Task: estimate the r2SCAN meta-GGA result for K4AtO6 (R-3c).
Answer: plasma frequency 0.34 eV, square root of the mean-square Fermi velocity 0.43 ×10⁵ m/s, interconnect figure of merit ρλ 209 ×10⁻¹⁶ Ω m², minimum plasma energy ħω_p 0.30 eV, largest principal plasma frequency 0.37 eV and ρλ along the most favorable axis 199 ×10⁻¹⁶ Ω m²

Q: What does r2SCAN meta-GGA give for orthorhombic Zr2AlSi (Amm2, orthorhombic)?
A: The plasma frequency is 3.80 eV, the square root of the mean-square Fermi velocity is 4.68 ×10⁵ m/s, the interconnect figure of merit ρλ is 16.6 ×10⁻¹⁶ Ω m², the minimum plasma energy ħω_p is 3.19 eV, the largest principal plasma frequency is 4.68 eV and the ρλ along the most favorable axis is 10.8 ×10⁻¹⁶ Ω m².

Task: estimate the r2SCAN meta-GGA result for orthorhombic BaCu2Ga5 (Immm, orthorhombic).
Answer: plasma frequency 4.98 eV, square root of the mean-square Fermi velocity 7.25 ×10⁵ m/s, interconnect figure of merit ρλ 15.4 ×10⁻¹⁶ Ω m², minimum plasma energy ħω_p 4.33 eV, largest principal plasma frequency 5.72 eV and ρλ along the most favorable axis 12.4 ×10⁻¹⁶ Ω m²

Q: What does r2SCAN meta-GGA give for Ca2PaPuN4 (P2/m)?
A: The plasma frequency is 1.11 eV, the square root of the mean-square Fermi velocity is 2.79 ×10⁵ m/s, the interconnect figure of merit ρλ is 120 ×10⁻¹⁶ Ω m², the minimum plasma energy ħω_p is 0.70 eV, the largest principal plasma frequency is 1.57 eV and the ρλ along the most favorable axis is 61.1 ×10⁻¹⁶ Ω m².

Q: What does r2SCAN meta-GGA give for La3Au2Ge2 (C2/m)?
A: The plasma frequency is 2.86 eV, the square root of the mean-square Fermi velocity is 3.04 ×10⁵ m/s, the interconnect figure of merit ρλ is 20.2 ×10⁻¹⁶ Ω m², the minimum plasma energy ħω_p is 2.40 eV, the largest principal plasma frequency is 3.52 eV and the ρλ along the most favorable axis is 14.0 ×10⁻¹⁶ Ω m².

Task: estimate the r2SCAN+rVV10 result for PdNTe (P21/c).
Answer: plasma frequency 2.71 eV, square root of the mean-square Fermi velocity 5.00 ×10⁵ m/s, interconnect figure of merit ρλ 40.1 ×10⁻¹⁶ Ω m², minimum plasma energy ħω_p 0.13 eV, largest principal plasma frequency 3.50 eV and ρλ along the most favorable axis 23.2 ×10⁻¹⁶ Ω m²

Task: estimate the r2SCAN meta-GGA result for rhombohedral AgMnIn4S8 (R3m, rhombohedral).
Answer: plasma frequency 0.91 eV, square root of the mean-square Fermi velocity 1.82 ×10⁵ m/s, interconnect figure of merit ρλ 130 ×10⁻¹⁶ Ω m², minimum plasma energy ħω_p 0.57 eV, largest principal plasma frequency 1.03 eV and ρλ along the most favorable axis 101 ×10⁻¹⁶ Ω m²

Q: What does r2SCAN meta-GGA give for Co13Ni3 (Amm2)?
A: The plasma frequency is 6.27 eV, the square root of the mean-square Fermi velocity is 4.72 ×10⁵ m/s, the interconnect figure of merit ρλ is 8.62 ×10⁻¹⁶ Ω m², the minimum plasma energy ħω_p is 6.16 eV, the largest principal plasma frequency is 6.34 eV and the ρλ along the most favorable axis is 6.92 ×10⁻¹⁶ Ω m².